compound  space group  method  DOS at the Fermi level [per eV per atom]
Ag6 F12 Pd1  R-3  r2SCAN  0.42
Co1 In2 Pd3 Se6  P-3m1  r2SCAN  0.20
Hf2 Sb1 Se6  C2/m  r2SCAN+rVV10  0.22
Bi1 Sc2  I4/mmm  r2SCAN  0.70